Calculated properties

Within DFT (r2SCAN), MgTi2O5 [#15] is found to have an elastic tensor component C11 of 304 GPa, an elastic tensor component C12 of 129 GPa, an elastic tensor component C13 of 138 GPa, an elastic tensor component C22 of 297 GPa, an elastic tensor component C23 of 74.9 GPa and an elastic tensor component C33 of 319 GPa. Ba2Au5Ge [#44] was studied in DFT (r2SCAN), where its Fermi-level density of states g(E_F) in the presence of SOC equals 0.33 per eV per atom. Within DFT (r2SCAN), LaRh2Ge [#63] is found to have an average interband ε₂ between 800 and 2500 nm of 31. Within HSE06 with spin–orbit coupling, holes in AgVOF4 [P21/c] (remark: The holes are so heavy that they may hop rather than move in bands, which the calculation assumes) is found to have a (S²σ/τ)_max at T = 300 K of 7.1 ×10¹⁰ W/(m K² s), a (S²σ/τ)_max at T = 600 K of 6.9 ×10¹⁰ W/(m K² s) and a (S²σ/τ)_max at T = 900 K of 5.8 ×10¹⁰ W/(m K² s). The (10-10) surface of SrBi2O6 [P63/mcm] (ending in half a plane of SrO2 over Bi, from the bulk band edges) was studied in DFT (r2SCAN), where its surface ionization potential equals 7.54 eV. Within DFT (r2SCAN), amorphous Nd2Zn2O5 on Si (remark: a learned potential made the glass; this method failed its lab check) is found to have a dielectric layer mass density of 6.237 g/cm3 and an insulator's high-frequency relative permittivity ε_∞ of 4.096. Within DFT (r2SCAN), V6CuAl5 [#71] (remark: metallic, and in good metals electrons carry most of the heat) is found to have a K/μ of 1.35, a longitudinal acoustic velocity of 7.08 km s⁻¹, a transverse speed of sound of 4.33 km s⁻¹, a v_m of 4.78 km s⁻¹, a Debye temperature T_D of 586 K and a κ_L,min of 1.5 W/(m·K). Within DFT (r2SCAN), Y2PdZn3Ga4 [#115] is found to have a C_abs/V of a small sphere in water (400–700 nm) of 15 μm²/μm³ and a C_abs/V of a small sphere in water (700–1350 nm) of 5.3 μm²/μm³. Ac(OH)2I [#11] was studied in r2SCAN with spin–orbit coupling, where its hole-band spin splitting equals 0.00 meV, its spin-splitting parameter α of the valence band equals 0.00 eV Å, its magnitude of the conduction-band spin splitting equals 0.00 meV and its spin-splitting coefficient α_CB equals 0.00 eV Å. Free carriers (electrons) in Cu2HgGeSe2S2 [#5] was studied in r2SCAN with spin–orbit coupling (remark: The undoped crystal's own electrons and holes change the coefficient by 10 μV/K or more up to 10¹⁸ per cm³ at 300 K, up to 10¹⁹ at 600 K and up to 10¹⁹ at 900 K, and the second set's often at heavier doping and lower temperature too. Those values hang on the gap, and on giving electrons and holes the same relaxation time. r2SCAN usually makes a gap too narrow. HSE06 gives these bands a gap of 0.74 eV), where its thermoelectric power at 300 K and a carrier density of 1e+18 cm⁻³ equals -110 μV/K, its thermoelectric power at 300 K and a carrier density of 1e+19 cm⁻³ equals -55 μV/K and its thermoelectric power at 300 K and a carrier density of 1e+20 cm⁻³ equals -48 μV/K. Within r2SCAN+rVV10, Cs2Se5 [#19] is found to have a theoretical density of 4.52 g/cm3, an energy relative to competing phases of -9 meV per atom and an E_coh per atom of 2.90 eV/atom. Within DFT (r2SCAN), ZrPd3Au2 [#65] is found to have an average QTAIM atomic volume of Zr of 12.3 Å^3, an average QTAIM atomic volume of Pd of 16.5 Å^3 and an average QTAIM atomic volume of Au of 18.7 Å^3.